Calculated properties

According to r2SCAN, Ca2Au3In4Si2 in Cmmm has a Ca 3d PDOS at E_F (states/eV/Ca atom) of 0.31, an Au 5d PDOS at E_F (states/eV/Au atom) of 0.068, an In 5s PDOS at E_F (states/eV/In atom) of 0.060, an In 5p PDOS at E_F (states/eV/In atom) of 0.37 and a Si 3p PDOS at E_F (states/eV/Si atom) of 0.34.

According to r2SCAN, BaLaAg2 in #11 has a Ba 5d PDOS at E_F (states/eV/Ba atom) of 1.02, a La 5d PDOS at E_F (states/eV/La atom) of 1.58, a La 4f PDOS at E_F (states/eV/La atom) of 0.14 and an Ag 4d PDOS at E_F (states/eV/Ag atom) of 0.037.

At the r2SCAN level, Nb5VIr2 in #115 shows a Nb 4d PDOS at E_F (states/eV/Nb atom) of 0.50, a V 3d PDOS at E_F (states/eV/V atom) of 0.95 and an Ir 5d PDOS at E_F (states/eV/Ir atom) of 0.30.

At the r²SCAN+rVV10 level, Sr2LaSe3 in #164 shows a Sr 4d PDOS at E_F (states/eV/Sr atom) of 0.18, a La 5d PDOS at E_F (states/eV/La atom) of 1.01, a La 4f PDOS at E_F (states/eV/La atom) of 0.17 and a Se 4p PDOS at E_F (states/eV/Se atom) of 0.042.

At the r2SCAN level, Sr3Al4Sn2 in #189 shows a Sr 4d PDOS at E_F (states/eV/Sr atom) of 0.29, an Al 3p PDOS at E_F (states/eV/Al atom) of 0.30, a Sn 5s PDOS at E_F (states/eV/Sn atom) of 0.041 and a Sn 5p PDOS at E_F (states/eV/Sn atom) of 0.33.

According to r2SCAN, LaFeGe in P4/nmm has a La 5d PDOS at E_F (states/eV/La atom) of 0.87, a La 4f PDOS at E_F (states/eV/La atom) of 0.077, a Fe 3d PDOS at E_F (states/eV/Fe atom) of 0.78, a Ge 4s PDOS at E_F (states/eV/Ge atom) of 0.006 and a Ge 4p PDOS at E_F (states/eV/Ge atom) of 0.11.

At the r2SCAN level, MgPtGa2 in Cmcm shows a Pt 5d PDOS at E_F (states/eV/Pt atom) of 0.18, a Ga 4s PDOS at E_F (states/eV/Ga atom) of 0.062 and a Ga 4p PDOS at E_F (states/eV/Ga atom) of 0.38.

According to r2SCAN, Mg6Si2N in #225 has a Si 3p PDOS at E_F (states/eV/Si atom) of 1.25 and a N 2p PDOS at E_F (states/eV/N atom) of 0.19.